Calculated properties

formula  symmetry  system  method  remark  result  observed
BiCa₄PO  I4mm  -  r2SCAN  -  Ca RMS displacement per axis at 0 K 0.055 angstrom; Bi RMS displacement per axis at 0 K 0.034 angstrom; P RMS displacement per axis at 0 K 0.056 angstrom; O RMS displacement per axis at 0 K 0.058 angstrom  -
Zn₂LaCa₂  Cmcm  -  r2SCAN  -  elastic constant C44 21.2 GPa; elastic constant C55 24.1 GPa; elastic constant C66 13.7 GPa  -
NiCs₂F₄  I4/mmm  -  PBEsol  -  average volume per atom 18.0 Å³ per atom  -
Zn₂SrF₆(10-11) surface  P-31m  F-terminated, with F and Zn beneath, from the bulk band edges  HSE06  -  valence band maximum below the vacuum level 9.49 eV  -
Ag₂Ba₂SeS₂  C2/m  -  r²SCAN and r²SCAN+rVV10  -  high-frequency dielectric constant ε∞ 6.14; vibrational part of the static dielectric constant 5.68; optical index n 2.48; birefringence Δn 0.147; reflectance in the transparent region below the gap 0.180; αel 29.5 Å³ per formula unit  -
Ca5V3O13  P63/m  -  r2SCAN  -  ΔE_hull 9 meV per atom; cohesion energy 5.94 eV/atom; theoretical density 3.21 g/cm^3  -
CdI2-type VCl₂  -  -  r²SCAN+U+rVV10 shifted to the HSE06 gap  -  long-wavelength refractive index 1.87; high-frequency dielectric constant ε∞ 3.51; refractive index at 589 nm 1.91; double refraction at long wavelengths 0.077; birefringence (λ = 589 nm) 0.086; reciprocal dispersive power 37  -
amorphous C56Si44 at 2.537 g/cm³  -  -  r²SCAN+rVV10  a learned potential made the glass; the glass is under strong stress; this method failed its lab check; its conductivities tend to be low  AF thermal conductivity at 300 K 1.21 W m-1 K-1; thermal diffusivity (300 K) 0.614 mm²/s  -
Mn₄NiO₈  C2/m  temp. 600 K  r²SCAN+U  -  frequency at which the normalised accumulated lattice thermal conductivity reaches 50% 86 cm-1; frequency at which the normalised accumulated lattice thermal conductivity reaches 90% 332 cm-1  -
KNO₃ phase IV  Pnma  -  r2SCAN  -  theoretical density 2.40 g/cm^3; cohesion energy 3.89 eV/atom  density = 2.1 g/cm³ (specific gravity), cohesive energy = 1804.1 kJ/mol (enthalpy of atomisation at 298 K)
HfNa₂TeO₆  P2₁/c  -  r2SCAN  -  electron self-trapping energy 0.72 eV; energy of the self-trapped electron level below the conduction band edge 2.12 eV; electron self-trapping energy at a metal or metalloid site 0.72 eV  -
antifluorite Be2B  Fm-3m  -  r2SCAN  metallic, and in good metals electrons carry most of the heat  B/G 1.22; speed of longitudinal sound waves 12.4 km/s; shear-wave speed cs 7.77 km/s; average sound velocity 8.56 km/s; Debye temperature TD 1277 K; κL,min 3.9 W m-1 K-1  longitudinal speed of sound = 12.7 km/s (ceramic, contains BeO and BeB2 impurities, some porosity), transverse speed of sound = 8 km/s (ceramic, contains BeO and BeB2 impurities, some porosity)
Ti3RuPt2Fe3Al3  Imm2  -  PBEsol  -  theoretical density 9.291 g/cm^3; average nearest-neighbour interatomic distance 2.547 angstrom; a 4.171 angstrom; unit-cell edge length b 12.52 angstrom; unit-cell parameter c 6.048 angstrom; mean Ru–neighbor distance (8 nearest neighbors) 2.540 angstrom  -
Be₄Te₃Se  Amm2  +3% biaxial strain in (010), no Poisson relaxation  PBEsol  -  calculated band gap Eg 1.75 eV  -
Ir₅W₃  Cmmm  -  r2SCAN  -  hyperbolic window width 0.00 eV; ⟨ε2^inter⟩ (800–2500 nm) 68  -
AgScP2Se6  P-31c  -  r²SCAN+rVV10  -  mean Ag on-site force constant 14 N/m; mean Sc on-site force constant 129 N/m; mean P on-site force constant 293 N/m; mean Se on-site force constant 122 N/m  -
HfBa₆O₈  Fm-3m  hole transport  r²SCAN + SOC  -  900 K Seebeck coefficient when doped to 1e+18 carriers per cubic centimeter 830 μV K⁻¹; 900 K Seebeck coefficient when doped to 1e+19 carriers per cubic centimeter 632 μV K⁻¹; 900 K Seebeck coefficient when doped to 1e+20 carriers per cubic centimeter 434 μV K⁻¹; 900 K Seebeck coefficient when doped to 1e+21 carriers per cubic centimeter 240 μV K⁻¹  -
Be₂Zr  P6/mmm  -  r2SCAN  -  ε″ (interband, 0.5 eV) 16; ε″ (interband, 0.75 eV) 21; ε″ (interband, 1 eV) 36; ε″ (interband, 1.25 eV) 32; ε″ (interband, 1.5 eV) 19; ε″ (interband, 2 eV) 11  -
Sr3Au2In3  Cmcm  -  r2SCAN  -  reflectance at a wavelength of 450 nm 47 %; reflectance at a wavelength of 550 nm 54 %; reflectance at a wavelength of 633 nm 57 %; reflectance at a wavelength of 650 nm 57 %  -
TbSCl  P4/nmm  -  PBEsol  -  formation energy per atom -2.06 eV/atom  -
Ni₃Cr₅  Cmmm  -  MACE-MPA-0 (machine-learned potential)  -  bulk modulus B 186 GPa  -
MgZnSeTe  Cc  -  PBEsol  -  minimum optical phonon frequency ω_min at the Γ point (imaginary modes negative) 58.07 cm-1; mean electronic dielectric constant ε∞ 6.602; zero-frequency electronic refractive index (directional average) 2.570  -
amorphous Ge40Se40Te20  -  -  r²SCAN with HSE06's shift  a learned potential made the glass; this method failed a lab check: Tauc gap, between like materials  calculated optical band gap Eg from the Tauc plot 0.811 eV  -
In₆P₂As₃Sb  P2/m  neutral V_As (site 1 of 2), supercell size: 24 atoms, reference: pure elements  TPSS  doubtful: it includes the strain energy of another functional's geometry  formation enthalpy 0.69 eV  -